DFT results

When orthorhombic SrNiAl2 (Cmcm, no. 63) is calculated with DFT (r2SCAN), the energy above hull is 22 meV/atom, the cohesive energy is 3.85 eV/atom, the states at Fermi level is 0.49 per eV per atom, the unenhanced Sommerfeld coefficient is 4.60 mJ/(mol K²) and the density is 3.99 g/cm³.

We ran DFT (r2SCAN) on AuSn with Fe on 1 of 10 Au sites and found that its volume change on forming from the elements is 1.35 %, its heat of formation is -0.154 eV/atom and its energy above competing phases is 0.026 eV/atom.

We ran a learned potential, harmonic, on a structure that the potential relaxed and DFT didn't on cubic La3ZrO (Pm-3m, no. 221) and found that its ratio of the lowest phonon gap's upper edge to its lower (1 if there is no gap) by a learned potential is 1.62, its zero-point energy by a learned potential is 27.1 meV per atom and its vibrational entropy at 298 K by a learned potential is 195.5 J/(mol K).

We ran DFT (r2SCAN) on TiFe12 (I4/mmm) and found that its energy above hull is 111 meV/atom, its cohesive energy is 4.61 eV/atom, its states at Fermi level is 0.52 per eV per atom, its unenhanced Sommerfeld coefficient is 15.9 mJ/(mol K²) and its density is 7.28 g/cm³.

We ran r2SCAN+rVV10 on a-C5H20Si75 (mass density 2.280 g cm⁻³) (remark: a learned potential made the glass; the alloy has partly unmixed) and found that its vibrational entropy at 300 K is 2.09 k_B per atom and its zero-point energy is 101 meV/atom.

When SrCa3Rh (Pm) is calculated with DFT (r2SCAN), the energy above hull is 43 meV/atom, the cohesive energy is 2.90 eV/atom, the states at Fermi level is 0.57 per eV per atom, the unenhanced Sommerfeld coefficient is 6.70 mJ/(mol K²) and the density is 2.94 g/cm³.

We ran DFT (r2SCAN) on tetragonal MnNi4Zn5 (P4/mmm, no. 123) and found that its energy above hull is 32 meV/atom, its cohesive energy is 3.13 eV/atom, its states at Fermi level is 0.38 per eV per atom, its unenhanced Sommerfeld coefficient is 8.9 mJ/(mol K²) and its density is 8.46 g/cm³.

We ran r2SCAN+rVV10 on monoclinic Ba2SiS4 (barium orthothiosilicate) (P21/m, no. 11) and found that its vibrational entropy (50 K) is 30.8 J/(mol K), its vibrational entropy (100 K) is 84.7 J/(mol K), its vibrational entropy (200 K) is 168.7 J/(mol K), its vibrational entropy (298 K) is 227.5 J/(mol K), its vibrational entropy (600 K) is 342.3 J/(mol K) and its vibrational entropy (1000 K) is 429.8 J/(mol K).

When orthorhombic Pd3PtCu2 (Cmmm, no. 65) is calculated with DFT (r2SCAN), the energy above hull is 30 meV/atom, the cohesive energy is 4.37 eV/atom, the states at Fermi level is 1.02 per eV per atom, the unenhanced Sommerfeld coefficient is 14.46 mJ/(mol K²), the density is 12.73 g/cm³ and the formation energy with spin-orbit coupling is -0.080 eV/atom.

We ran DFT (r2SCAN) on orthorhombic MnNi14Ga (Amm2, no. 38) and found that its energy above hull is 55 meV/atom, its cohesive energy is 4.52 eV/atom, its states at Fermi level is 1.00 per eV per atom, its unenhanced Sommerfeld coefficient is 37.8 mJ/(mol K²) and its density is 9.04 g/cm³.

We ran DFT (r2SCAN) on rhombohedral Gd3InO6 (R-3, no. 148) and found that its volume at 300 K is 15.19 Å³/atom, its density at 300 K is 7.46 g/cm³, its static bulk modulus is 146 GPa, its bulk modulus at 0 K is 144 GPa, its bulk modulus at 300 K is 142 GPa and its heat capacity at constant pressure at 300 K is 209 J/(mol K).

When cubic Co2AgS4 (Fd-3m, no. 227) is calculated with PBEsol+DMFT, the electronic heat capacity coefficient γ is 11.711 mJ/(mol K²).

When rhombohedral V3Ru5CuGe (R3m, no. 160) (element: Ge) is calculated with PBEsol, harmonic, at constant volume, the harmonic heat capacity at 298 K by PBEsol is 231 J/(mol K).

We ran DFT (r2SCAN) on tetragonal Sr3MgGa2 (P4/mmm, no. 123) and found that its energy above hull is 89 meV/atom, its cohesive energy is 2.41 eV/atom, its states at Fermi level is 0.63 per eV per atom, its unenhanced Sommerfeld coefficient is 8.82 mJ/(mol K²) and its density is 3.75 g/cm³.

We ran PBEsol+DMFT on tetragonal ZrNbMn2 (P4/mmm, no. 123) and found that its electronic heat capacity coefficient γ is 12.736 mJ/(mol K²).

We ran r2SCAN, harmonic, at constant volume on Zr3Sn (Pm-3m) and found that its harmonic heat capacity at 298 K by r2SCAN is 96.4 J/(mol K).

We ran DFT (r2SCAN) on cubic RuPtCuSi (F-43m, no. 216) and found that its energy above hull is 87 meV/atom, its cohesive energy is 5.51 eV/atom, its states at Fermi level is 0.33 per eV per atom, its unenhanced Sommerfeld coefficient is 3.08 mJ/(mol K²), its density is 12.56 g/cm³ and its formation energy with spin-orbit coupling is -0.365 eV/atom.

We ran DFT (r2SCAN) on cubic Mo3Bi (Pm-3n, no. 223) and found that its lowest optical phonon at the zone centre (negative if imaginary) is 67.56 cm⁻¹, its mean linear thermal expansion coefficient at 300 K is 8.417 10⁻⁶/K, its mean Grüneisen parameter at 300 K is 2.296, its heat capacity at constant pressure at 300 K is 98.68 J/(mol K) and its entropy at 298.15 K is 141.24 J/(mol K).

When tetragonal NaPu4Br10 (I4/m, no. 87) is calculated with r2SCAN+rVV10, the energy above hull is 4 meV/atom, the cohesive energy is 3.92 eV/atom, the states at Fermi level is 0.95 per eV per atom, the unenhanced Sommerfeld coefficient is 33.6 mJ/(mol K²), the density is 6.43 g/cm³ and the formation energy with spin-orbit coupling is -1.787 eV/atom.

When orthorhombic Sc11Co4Al9 (Cmmm, no. 65) is calculated with DFT (r2SCAN), the energy above hull is 0.0 meV/atom, the cohesive energy is 4.45 eV/atom, the states at Fermi level is 0.45 per eV per atom, the unenhanced Sommerfeld coefficient is 25.4 mJ/(mol K²) and the density is 3.76 g/cm³.

When L10 PtPd (with the lattice vectors of MnPd) is calculated with PBEsol+DMFT, the electronic heat capacity coefficient γ is 6.168 mJ/(mol K²).

When monoclinic CrTi5N6 (C2/m, no. 12) is calculated with DFT (r2SCAN), the energy above hull is 26 meV/atom, the cohesive energy is 6.37 eV/atom, the states at Fermi level is 0.32 per eV per atom, the unenhanced Sommerfeld coefficient is 9.0 mJ/(mol K²) and the density is 5.53 g/cm³.

We ran PBEsol+DMFT on tetragonal La2ZrRuAs2O2 (P-4m2, no. 115) and found that its electronic heat capacity coefficient γ is 7.512 mJ/(mol K²).

We ran r2SCAN+U+rVV10 on monoclinic VTeF2 (P2/c, no. 13) and found that its energy above hull is 147 meV/atom, its states at Fermi level is 0.20 per eV per atom, its unenhanced Sommerfeld coefficient is 1.88 mJ/(mol K²), its density is 4.87 g/cm³ and its formation energy with spin-orbit coupling is -2.104 eV/atom.

We ran DFT (r2SCAN) on rhombohedral YHf3Rh4 (R-3m, no. 166) and found that its energy above hull is 27 meV/atom, its cohesive energy is 6.52 eV/atom, its states at Fermi level is 0.44 per eV per atom, its unenhanced Sommerfeld coefficient is 8.32 mJ/(mol K²), its density is 11.59 g/cm³ and its formation energy with spin-orbit coupling is -0.905 eV/atom.

We ran DFT (r2SCAN) on TlVO2(SO4)·3H2O (P21) and found that its vibrational entropy (50 K) is 41 J/(mol K), its vibrational entropy (100 K) is 104 J/(mol K), its vibrational entropy (200 K) is 214 J/(mol K), its vibrational entropy (298 K) is 306 J/(mol K), its vibrational entropy (600 K) is 515 J/(mol K) and its vibrational entropy (1000 K) is 700 J/(mol K).

We ran PBEsol+DMFT on Ti4CoCu (P4/mmm) (+0.5% biaxial strain in the (110) plane) and found that its electronic heat capacity coefficient γ is 13.614 mJ/(mol K²).

When orthorhombic TaMo2 (Cmcm, no. 63) is calculated with DFT (r2SCAN), the energy above hull is 7 meV/atom, the cohesive energy is 6.58 eV/atom, the states at Fermi level is 0.41 per eV per atom, the unenhanced Sommerfeld coefficient is 2.88 mJ/(mol K²), the density is 12.64 g/cm³ and the formation energy with spin-orbit coupling is -0.180 eV/atom.

We ran DFT (r2SCAN) on monoclinic Tl2Mn2CrS6 (C2/m, no. 12) and found that its energy above hull is 5 meV/atom, its cohesive energy is 3.69 eV/atom, its states at Fermi level is 0.36 per eV per atom, its unenhanced Sommerfeld coefficient is 9.3 mJ/(mol K²), its density is 5.29 g/cm³ and its formation energy with spin-orbit coupling is -0.767 eV/atom.

We ran DFT (r2SCAN) on orthorhombic TaIr2 (Cmmm, no. 65) and found that its energy above hull is 0.0 meV/atom, its cohesive energy is 8.12 eV/atom, its states at Fermi level is 0.42 per eV per atom, its unenhanced Sommerfeld coefficient is 2.94 mJ/(mol K²), its density is 20.57 g/cm³ and its formation energy with spin-orbit coupling is -0.726 eV/atom.

We ran DFT (r2SCAN) on Ag2CuF6 (P21/c) and found that its energy above hull is 47 meV/atom, its cohesive energy is 3.12 eV/atom, its states at Fermi level is 0.17 per eV per atom, its unenhanced Sommerfeld coefficient is 3.69 mJ/(mol K²) and its density is 5.08 g/cm³.

We ran DFT (PBEsol) on orthorhombic ordered Ge0.5Si0.5O2 (Cmmm, no. 65) and found that its lowest optical phonon at the zone centre (negative if imaginary) is 181.5 cm⁻¹, its mean linear thermal expansion coefficient at 300 K is 4.719 10⁻⁶/K, its mean Grüneisen parameter at 300 K is 1.195, its heat capacity at constant pressure at 300 K is 47.58 J/(mol K) and its entropy at 298.15 K is 33.93 J/(mol K).